Compound & Symmetry & Functional & Mn⁴⁺ R-line energy (r²SCAN+U) [eV] \\
\hline
CsKZrO₃ & C2/m & r2SCAN+U, scaled to measurement & 2.01 \\